Computed values

Crystal, Symmetry, Method, Mean Bader basin volume (Au) [Å³], Mean Bader basin volume (Zn) [Å³]
AuZn3, P63/mmc, r2SCAN, 22.0, 14.1